- Ni4RuAl5 in P4/mmm: r2SCAN meta-GGA (remark: metallic, and in good metals electrons carry most of the heat) electronic thermal conductivity by Wiedemann Franz at 300 K 74 W/(m K), bulk over shear modulus 1.93, longitudinal sound speed 6.91 km/s, transverse sound speed 3.82 km/s, mean sound speed 4.26 km/s, Debye temperature 553 K, minimum lattice thermal conductivity 1.5 W/(m K)
- AgInGeS4 in I-4: r2SCAN meta-GGA mean Bader basin volume (Ag) 22.1 Å³, mean Bader basin volume (In) 18.6 Å³, mean Bader basin volume (Ge) 13.1 Å³, mean Bader basin volume (S) 27.7 Å³
- ZnCr2O4 in Fd-3m, no. 227, structure optimized with r2SCAN+U: r²SCAN with its own U and V spin moment of Cr 2.50 μB
- CuAu3Ge in P2_1/m, no. 11: r2SCAN meta-GGA absorption of a small sphere in water (400 to 700 nm) 14 μm²/μm³, absorption of a small sphere in water (700 to 1350 nm) 3.5 μm²/μm³
- BaCaMoF7 in P2_1/c, no. 14: r²SCAN+U net magnetic moment 0.3 μB/atom
- Fe5B2 in Cmmm, no. 65, N_i defect: r2SCAN meta-GGA binding energy of one added N atom -0.39 eV, volume that one added N atom takes up 8.7 Å³, change of the cell's net moment with one N atom added 0.92 μB
- langasite Ba3Fe3TaSi2O14: r²SCAN+U field gradient Vzz (Ta) -8.07 ×10²¹ V/m², field gradient's asymmetry (Ta) 0.04, quadrupole coupling size (Ta) 619 MHz, highest NQR line (Ta) 133 MHz, field gradient Vzz (Si) -2.50 ×10²¹ V/m², field gradient's asymmetry (Si) 0.01
- TmRu4B4 in I4_1/acd, no. 142: r2SCAN meta-GGA interband ε2 (0.5 eV) 35, interband ε2 (0.75 eV) 20, interband ε2 (1 eV) 30, interband ε2 (1.25 eV) 35, interband ε2 (1.5 eV) 31, interband ε2 (2 eV) 28
- WC-type TaAs: r²SCAN+rVV10 shear modulus 116 GPa, Young's modulus 290 GPa
- CdBe2S2Se in R3m: r2SCAN meta-GGA volume 19 Å³/atom
- FeRh6Ir5 in Immm, no. 71: r2SCAN meta-GGA field gradient Vzz (Fe) 1.04 ×10²¹ V/m², field gradient's asymmetry (Fe) 0.20
- Ti6GaGe in P-6m2, no. 187: r2SCAN meta-GGA density 5.56 g/cm³, energy above competing phases 28 meV/atom, cohesive energy 4.74 eV/atom, states at Fermi level 0.56 per eV per atom
- TlLaSe2 in R-3m, no. 166: r²SCANh calculated least direct gap 3.02 eV, density 6.43 g/cm³, energy above competing phases -31 meV/atom
- Sr3VO6 in Cmc2_1, no. 36: HSE06 hybrid DFT calculated least direct gap 2.32 eV
- crystalline TiW on amorphous Al2O3: r2SCAN meta-GGA (remark: a learned potential made the glass; this method failed its lab check) effective work function 4.304 eV
- Cu2Sc2O5 in Pna2_1, no. 33: r2SCAN meta-GGA bulk modulus 156 GPa
- LiMn2Pd3 in P2/m, no. 10: r2SCAN meta-GGA volume 14 Å³/atom
- CsNdS2 in R-3m: r²SCAN+rVV10 electron density of states mass 1.2 m_e, effective density of conduction states at 300 K 3.4e+19 per cm³, distance to the next conduction band 2.29 eV, hole mass 1.0 m_e, hole density of states mass 2.0 m_e, effective density of valence states at 300 K 7.1e+19 per cm³
- zinc-blende Ge0.5Si0.5, Zn_Si defect: r²SCAN with HSE06 band edges (remark: further charges may be stable) unpaired electrons (charge 0) 0.00, unpaired electrons (charge -1) 1, unpaired electrons (charge -2) 0.00
- La2C in R-3m, no. 166: r²SCAN+rVV10 electrons per atom (filled shells, La 5d) 2.1, electrons per atom (filled shells, La 4f) 0.2, band centre from the Fermi level (filled shells, La 4f) -1.74 eV, electrons per atom (filled shells, C 2p) 3.0, band centre from the Fermi level (filled shells, C 2p) -1.97 eV
- AgPS3 in C2/m: r²SCAN+SOC undoped Seebeck coefficient (best conducting, 900 K) -82 μV/K, undoped Seebeck coefficient (second, 900 K) -391 μV/K, undoped Seebeck coefficient (third, 900 K) -35 μV/K
- LaYGaAl in Amm2, no. 38: r2SCAN meta-GGA absorption of a small sphere in water (400 to 700 nm) 17 μm²/μm³, absorption of a small sphere in water (700 to 1350 nm) 6.3 μm²/μm³
- Mg5Sn6 in C2/m: r2SCAN meta-GGA reflectance (450 nm) 71 %, reflectance (550 nm) 66 %, reflectance (633 nm) 67 %, reflectance (650 nm) 67 %
- La3RuC4 in C2/m, no. 12, 99Ru Mössbauer effect: r2SCAN meta-GGA isomer shift against Ru metal (Ru) 0.03 mm/s, quadrupole coupling (Ru) -1.72 mm/s, field gradient Vzz (Ru) -22.2 ×10²¹ V/m², field gradient's asymmetry (Ru) 0.04